DFT results

- YCrUO₆ [P-31c]: r2SCAN+U m_h (∥ ab) 12 m_e, hole effective mass along the c axis 9.0 m_e
- MgCdSeS [P3m1]: r2SCAN+rVV10 m_h (∥ ab) 0.70 m_e, hole effective mass along the c axis 6.5 m_e
- Sr₂Pa₂O₅Se₂ [I4/mmm]: r2SCAN meta-GGA m_h (∥ ab) 0.75 m_e
- Li₂MnGeCl₆ [R3]: r2SCAN+U m_h (∥ ab) 1.9 m_e, hole effective mass along the c axis 2.4 m_e
- C15H14FNO4 [Pc]: r2SCAN+rVV10 hole effective mass along the c axis 4.5 m_e, hole effective mass along [010] 18 m_e
- Rb₂CuCl₂F₂ [Immm]: r2SCAN meta-GGA hole effective mass along [010] 0.92 m_e, hole effective mass along the a axis 6.1 m_e
- thallium(III) sulfide [Cmc2₁]: r2SCAN+rVV10 hole effective mass along the a axis 1.2 m_e, hole effective mass along [010] 1.5 m_e, hole effective mass along the c axis 2.5 m_e
- SmSnF₇ [P2₁/c]: r2SCAN meta-GGA hole effective mass along [010] 9.8 m_e
- KNa4SbO5 [C2/m]: r2SCAN meta-GGA hole effective mass at 2 degrees from the crystallographic c direction 1.8 m_e, hole effective mass m_h* at 2° from the (100) normal 11 m_e
- K₃TmNb₂O₈ [P-3m1]: r2SCAN meta-GGA m_h (∥ ab) 3.7 m_e, hole effective mass along the c axis 4.4 m_e
- α-cesium perrhenate [I4₁/amd]: r2SCAN meta-GGA m_h (∥ ab) 6.5 m_e, hole effective mass along the c axis 5.3 m_e
- C₆H₁₄O₆ [P2₁]: r2SCAN+rVV10 hole effective mass m_h* at 7° from [100] 2.3 m_e, m* of holes at 7° from the normal to (001) 6.8 m_e, hole effective mass along [010] 12 m_e
- C₁₀H₇Br₅O [P-1]: r2SCAN+rVV10 hole effective mass at 16 degrees from the crystallographic c direction 2.5 m_e, hole mass 23° off the (010) normal 8.1 m_e
- CoAsP [P2₁/c]: r2SCAN meta-GGA m* of holes at 11° from the normal to (001) 0.39 m_e, hole effective mass along [010] 0.67 m_e, hole effective mass m_h* at 11° from [100] 1.1 m_e
- ZnFeO(AsO₄) [P2₁2₁2₁]: r2SCAN+U hole effective mass along the c axis 12 m_e, hole effective mass along the a axis 13 m_e, hole effective mass along [010] 19 m_e
- Ca₃In₂O₆ [Pmc2₁]: r2SCAN meta-GGA hole effective mass along the a axis 1.4 m_e
- ordered BaSe₀.₅S₀.₅ [Pmmn]: r2SCAN+rVV10 hole effective mass along [010] 0.43 m_e, hole effective mass along the a axis 1.7 m_e, hole effective mass along the c axis 1.8 m_e
- TlPaTiO₅ [C2/c]: r2SCAN meta-GGA hole effective mass m_h* at 15° from the (100) normal 1.4 m_e, hole effective mass along [010] 2.0 m_e, hole effective mass at 15 degrees from the crystallographic c direction 13 m_e
- LiGeSe₂ [P-1]: r2SCAN meta-GGA effective hole mass m_h parallel to [01−1] 0.45 m_e, hole effective mass m_h* at 2° from the (100) normal 3.1 m_e, hole eff. mass (13° from [011]) 9.3 m_e
- CuMoF₆ [I4/mmm]: r2SCAN+U m_h (∥ ab) 10 m_e, hole effective mass along the c axis 3.1 m_e
- ZrTeO₅ [C2/c]: r2SCAN meta-GGA hole effective mass along [010] 1.6 m_e, m_h* normal to the bc plane 1.7 m_e, hole effective mass along the c axis 4.6 m_e
- KNbO(SeO₃)₂ [Cmc2₁]: r2SCAN+rVV10 hole effective mass along [010] 2.5 m_e, hole effective mass along the a axis 3.0 m_e, hole effective mass along the c axis 4.6 m_e
- C16H24CdN8O8 [P-1]: r2SCAN+rVV10 hole eff. mass (9° from [1−10]) 2.5 m_e, hole eff. mass (10° from [110]) 7.2 m_e
- TlBiVI₆ [P312]: r2SCAN+U+rVV10 m_h (∥ ab) 10 m_e, hole effective mass along the c axis 9.5 m_e
- ZnMnSe2 [P3m1]: r2SCAN meta-GGA m_h (∥ ab) 3.2 m_e, hole effective mass along the c axis 1.7 m_e
- Ag₂SiSe₃ [Cc]: r2SCAN+rVV10 hole effective mass m_h* at 3° from the (100) normal 1.1 m_e, hole effective mass along [010] 2.5 m_e, hole effective mass at 3 degrees from the crystallographic c direction 4.0 m_e
- hafnium tetrabromide [P2/c]: r2SCAN+rVV10 hole eff. mass (2° from [101]) 1.2 m_e, hole effective mass along [010] 1.4 m_e, hole eff. mass (3° from [10−1]) 21 m_e
- LiAgAl₂Te₄ [I-4]: r2SCAN+rVV10 m_h (∥ ab) 0.82 m_e, hole effective mass along the c axis 0.71 m_e
- Sc₂IBr₂ [C2/m]: r2SCAN+rVV10 hole eff. mass (24° from [101]) 2.7 m_e, hole effective mass along [010] 5.2 m_e, hole eff. mass (7° from [10−1]) 39 m_e
- vanadium dioxide [C2/m]: r2SCAN+U hole eff. mass (21° from [101]) 2.0 m_e, hole eff. mass (6° from [10−1]) 4.9 m_e, hole effective mass along [010] 5.9 m_e
- Sr₃PbH₂ [Cmcm]: r2SCAN+rVV10 hole effective mass along the a axis 0.29 m_e, hole effective mass along [010] 1.5 m_e, hole effective mass along the c axis 3.8 m_e
- Tm₂H₄S [R-3m]: r2SCAN meta-GGA m_h (∥ ab) 0.099 m_e, hole effective mass along the c axis 1.4 m_e